Calculated properties

When the largely disordered Cu₃La–a-ZrO₂ interface, with 7 O/nm² at the interface is calculated with r2SCAN with HSE06 band edges (remark: a learned potential made the glass; doubtful), the hole injection barrier is 4.022 eV.
We ran r2SCAN with HSE06 band edges on the Cr–a-Al₂O₃ interface (remark: a learned potential made the glass; doubtful) and found that its hole injection barrier is 4.182 eV.
We ran r2SCAN with HSE06 band edges on the largely disordered Lu–a-ZrO₂ interface, with 7 O/nm² at the interface (remark: a learned potential made the glass; doubtful) and found that its hole injection barrier is 4.422 eV.
When the Fm-3m Pt(100)/I23 Bi₁₂SiO₂₀(110) interface is calculated with r2SCAN+rVV10 with HSE06 band edges (remark: this method failed a lab check: a barrier's change between two metals on one substrate), the hole injection barrier is 1.77 eV.
We ran r2SCAN with HSE06 band edges on the Nb₃Lu–a-ZrO₂ interface (remark: a learned potential made the glass; doubtful) and found that its hole injection barrier is 4.29 eV.
When the largely disordered BaZr–a-ZrO₂ interface, with 7 O/nm² at the interface is calculated with r2SCAN with HSE06 band edges (remark: a learned potential made the glass; doubtful), the hole injection barrier is 4.413 eV.
We ran r2SCAN with HSE06 band edges on crystalline TiZrC2 on amorphous ZrO2 with 2 O/nm² between them (remark: a learned potential made the glass; doubtful) and found that its hole injection barrier is 4.321 eV.
When the crystalline Ir₃V–a-HfSiO₄ interface, with 7 O/nm² at the interface is calculated with r2SCAN with HSE06 band edges (remark: a learned potential made the glass; doubtful), the hole injection barrier is 2.778 eV.
When largely disordered Tl on amorphous HfSiO4 with 2 O/nm² between them is calculated with r2SCAN with HSE06 band edges (remark: a learned potential made the glass; doubtful), the hole injection barrier is 3.833 eV.
When GaN with an a-Al₂Be₂O₅ overlayer is calculated with r2SCAN with hybrid band edges (remark: a learned potential made the glass), the valence band discontinuity (barrier for holes from GaN into Al₂Be₂O₅) is 1.73 eV.
When 4H-SiC with an a-Nb₂Zr₂O₉ overlayer is calculated with r2SCAN with hybrid band edges (remark: a learned potential made the glass), the valence band discontinuity (barrier for holes from 4H-SiC into Nb₂Zr₂O₉) is 2.328 eV.
We ran r2SCAN with HSE06 band edges on the Ba₃Mo–a-Al₂O₃ interface (remark: a learned potential made the glass; doubtful) and found that its hole injection barrier is 5.10 eV.
When Cu3Fe on amorphous ZrO2 is calculated with r2SCAN with HSE06 band edges (remark: a learned potential made the glass; doubtful), the hole injection barrier is 3.83 eV.
When the crystalline W₃NbC₄–a-ZrO₂ interface is calculated with r2SCAN with HSE06 band edges (remark: a learned potential made the glass; doubtful), the hole injection barrier is 3.936 eV.
We ran r2SCAN with HSE06 band edges on crystalline Zr3WC4 on amorphous Al2O3 with 7 O/nm² between them (remark: a learned potential made the glass; doubtful) and found that its hole injection barrier is 3.938 eV.
When the largely disordered Ir₃Tl–a-ZrO₂ interface, with 7 O/nm² at the interface is calculated with r2SCAN with HSE06 band edges (remark: a learned potential made the glass; doubtful), the hole injection barrier is 2.448 eV.
When the crystalline Ta₃Ti–a-ZrO₂ interface, with 4.5 O/nm² at the interface is calculated with r2SCAN with HSE06 band edges (remark: a learned potential made the glass; doubtful), the hole injection barrier is 4.102 eV.
We ran r2SCAN+rVV10 with HSE06 band edges on the Pmmn RuB₂(110)/I4mm Pb₂ZrTiO₆(100) [perovskite (110)] interface (remark: this method failed a lab check: a barrier's change between two metals on one substrate) and found that its hole injection barrier is 2.39 eV.
We ran r2SCAN with HSE06 band edges on the Co₃Rh–a-HfO₂ interface (remark: a learned potential made the glass; doubtful) and found that its hole injection barrier is 3.536 eV.
When 4H-SiC with an a-HfTiO₄ overlayer is calculated with r2SCAN with hybrid band edges (remark: a learned potential made the glass), the valence band discontinuity (barrier for holes from 4H-SiC into HfTiO₄) is 2.00 eV.
We ran r2SCAN with HSE06 band edges on the Pd–a-ZrO₂ interface (remark: a learned potential made the glass; doubtful) and found that its hole injection barrier is 2.945 eV.
When the single-layer PbI₂/Ti(11-20) interface is calculated with r2SCAN+rVV10 with HSE06 band edges (remark: the sheet didn't stay whole; this method failed a lab check: a barrier's change between two contacts, against spectra), the hole injection barrier is 1.235 eV.
When the Ir₃Ni–a-ZrO₂ interface is calculated with r2SCAN with HSE06 band edges (remark: a learned potential made the glass; doubtful), the hole injection barrier is 3.143 eV.
We ran r2SCAN with HSE06 band edges on the Ba₃Sc–a-HfO₂ interface (remark: a learned potential made the glass; doubtful) and found that its hole injection barrier is 4.611 eV.
We ran r2SCAN with HSE06 band edges on the crystalline Mo₃VN₄–a-ZrO₂ interface (remark: a learned potential made the glass; doubtful) and found that its hole injection barrier is 4.068 eV.
We ran r2SCAN with HSE06 band edges on PbTa on amorphous ZrO2 (remark: a learned potential made the glass; doubtful) and found that its hole injection barrier is 3.78 eV.
When the single-layer BiOI/Pt(111) interface is calculated with r2SCAN+rVV10 with HSE06 band edges (remark: this method failed a lab check: a barrier's change between two contacts, against spectra), the hole injection barrier is 2.16 eV.
When GaN with an a-Al₀.₇Lu₀.₃O₀.₉₁N₀.₃₉ overlayer is calculated with r2SCAN with hybrid band edges (remark: a learned potential made the glass), the valence band discontinuity (barrier for holes from GaN into Al₀.₇Lu₀.₃O₀.₉₁N₀.₃₉) is 0.227 eV.
When the crystalline HfTiN₂–a-HfO₂ interface, with 2 O/nm² at the interface is calculated with r2SCAN with HSE06 band edges (remark: a learned potential made the glass; doubtful), the hole injection barrier is 3.854 eV.
We ran r2SCAN with HSE06 band edges on the Ir₃Au–a-HfO₂ interface (remark: a learned potential made the glass; doubtful) and found that its hole injection barrier is 3.183 eV.
When monolayer Bi2Te3 on Au(100) is calculated with r2SCAN+rVV10 with HSE06 band edges (remark: this method failed a lab check: a barrier's change between two contacts, against spectra), the hole injection barrier is 1.23 eV.
When amorphous Nb0.7Si0.3O2.35 on 4H-SiC is calculated with r2SCAN with hybrid band edges (remark: a learned potential made the glass), the valence band discontinuity (barrier for holes from 4H-SiC into Nb₀.₇Si₀.₃O₂.₃₅) is 2.584 eV.